First-principles data

Ta₂VO₆ (space group #12) by r2SCAN+U shifted to the HSE06 gap -> refractive index n (λ → ∞) 2.09, ε_inf 4.35, index of refraction at 589 nm 2.16, long-wavelength refractive-index anisotropy 0.177, optical birefringence at 589 nm 0.214, photon energy at which the direct absorption coefficient reaches 1 μm⁻¹ 2.80 eV